First-principles data

Q: What does r2SCAN+rVV10 give for GaCuTeSe [Cc] (at 300 K)?
A: The lattice thermal conductivity κL of an individual 100 nm crystallite along the a axis is 3.9 W/m-K, the b-axis lattice thermal conductivity of a single 100 nm grain is 3.8 W/m-K and the κL along c in a single 100 nm grain is 4.0 W/m-K.

Task: estimate the r2SCAN with HSE06 band edges result for Mg on Y's site in YBO2Se [Cmc21] (remark: further charges may be stable).
Answer: E_ZPL (electron capture, initial charge 0) 2.37 eV, Franck–Condon shift for electron capture at charge 0 0.68 eV, average phonon energy ⟨ħω⟩ for electron trapping at a defect of charge 0 32 meV, Huang–Rhys factor (lower bound) for electron capture in the 0 charge state 20.9, configuration-coordinate crossing-point barrier for electron capture by the 0 charge state 1.06 eV and peak emission energy Eem for electron capture at charge 0 (if radiative) 1.69 eV